Computed values

Hf3In in #194 / PBEsol / unit cell volume (Z = 2): 167.7 Å³ / volume per atom: 20.96 Å³
NaNiMn2O6 in #12 / r2SCAN+U / unit cell volume (Z = 2): 238.6 Å³
AuGaSiSe4 in I-4 / r²SCAN / unit cell volume (Z = 2): 350.0 Å³
Be6CdHgSe8 in #216 / MACE-MPA-0 (machine-learned potential) / unit cell volume: 1313 Å³ / number of formula units Z: 4